- Co3Cs2S4 (P6_3/mmc, #194): r²SCAN size of the Co NMR quadrupolar coupling CQ 76.3 MHz, highest-frequency Co NQR line 16.0 MHz
- ZrS2 (P63mc), -4.5% biaxial strain in the (0001) plane: BEEF-vdW lowest zone-centre optic mode frequency (negative when imaginary) 13.83 cm-1
- CrCoTlF6 (Cm, #8): r2SCAN+U Tl 6s orbital occupancy per atom 1.9, DOS-weighted average of E − E_VBM over occupied Tl 6s states -3.28 eV, Tl 6p orbital occupancy per atom 0.3, DOS-weighted average of E − E_VBM over occupied Tl 6p states -3.96 eV, Co 3d orbital occupancy per atom 7.1, DOS-weighted average of E − E_VBM over occupied Co 3d states -2.17 eV
- C32H26N2O4 (P-1): r²SCAN electronic band gap at the r2SCAN level without SOC 1.00 eV
- Au5Sb (P-62m): r²SCAN Au 5d partial density of states at the Fermi level per eV per Au atom 0.081, Sb 5s partial density of states at the Fermi level per eV per Sb atom 0.034, Sb 5p partial density of states at the Fermi level per eV per Sb atom 0.51
- Cs3TlFe2Cl8 (C2): r2SCAN+U+rVV10 Bader volume averaged over Cs sites 39.4 Å3, Bader volume averaged over Tl sites 31.1 Å3, Bader volume averaged over Fe sites 13.2 Å3, Bader volume averaged over Cl sites 33.9 Å3
- AlBa3S4Br (Pnma, #62), at 300 K: r2SCAN+rVV10 50% quantile of the κL-weighted phonon frequency distribution for a 100 nm grain size 37 cm-1, 90% quantile of the κL-weighted phonon frequency distribution for a 100 nm grain size 104 cm-1
- Ru3MgSc4 (P4/mmm, #123): r²SCAN volume-specific absorption cross-section σ_abs/V of a small sphere in H₂O (400–700 nm) 15 μm²/μm³, volume-specific absorption cross-section σ_abs/V of a small sphere in H₂O (700–1350 nm) 6.0 μm²/μm³
- La5Ag3 (P4/mmm): r²SCAN Bader volume averaged over La sites 29.9 Å3, Bader volume averaged over Ag sites 31.8 Å3
- DyLiGe (P-62m, #189), hole transport: r2SCAN+SOC (remark: The undoped crystal's own electrons and holes change the coefficient by 10 μV/K or more up to 10²⁰ per cm³ at 300 K, up to 10²⁰ at 600 K and up to 10²¹ at 900 K, and the second set's often at heavier doping and lower temperature too. Those values, of which some even have their sign reversed, hang on the overlap, and on giving electrons and holes the same relaxation time. r2SCAN can close a real gap. In the DFT code and without spin-orbit coupling, HSE06 gives these bands no gap) peak relaxation-time-normalized power factor at 300 K 8.7 ×10¹⁰ W/(m K² s), peak relaxation-time-normalized power factor at 600 K 19 ×10¹⁰ W/(m K² s), peak relaxation-time-normalized power factor at 900 K 35 ×10¹⁰ W/(m K² s)
- SnZn2Au8 (C2/m, #12): r²SCAN volume-specific absorption cross-section σ_abs/V of a small sphere in H₂O (400–700 nm) 21 μm²/μm³, volume-specific absorption cross-section σ_abs/V of a small sphere in H₂O (700–1350 nm) 3.3 μm²/μm³
- NaInNpS4 (Imma): r2SCAN+rVV10 E_above_hull 87 meV/atom, cohesive energy of the solid 4.35 eV atom⁻¹, crystal density 4.73 g/cm³, formation enthalpy with spin-orbit coupling -1.343 eV atom⁻¹